DFT results

crystal & symmetry & method & remark & total spin moment per formula unit [μB] \\
\hline
YMnSi & P4/nmm & r²SCAN+rVV10 & - & 0.00 \\
Cl4HgMn & P2/m, No. 10 & r²SCAN+rVV10 & - & 0.00 \\
AlCr3 & Immm, No. 71 & DFT-r2SCAN & - & 0.00 \\
CuRbS3Sc & Cmcm, No. 63 & DFT-r2SCAN & - & 0.00 \\
Ca3FeO4 & Pm-3m, No. 221 & EV93 & another spin order may be lower & 4.0 \\
CoCu2MoNb3Ni & Pmm2, No. 25 & DFT-HSE06 & - & 0.18 \\
AuCa2Ni & Pmma, No. 51 & DFT-r2SCAN & - & 0.00 \\
CuFeRh & P4/nmm, No. 129 & DFT-r2SCAN & - & 3.92 \\
Ir7Mn3Si6 & R-3m, No. 166 & DFT-r2SCAN & the magnetic order is undecided & 12.25 \\
Ga2IrRh & P4/mmm, No. 123 & DFT (LDA) & - & 0.00 \\
Sc2FeRu5Si2 & P4/mbm & DFT-r2SCAN & - & 0.00 \\
CaRbSb & P4/nmm, No. 129 & DFT-PBE & - & 0.00 \\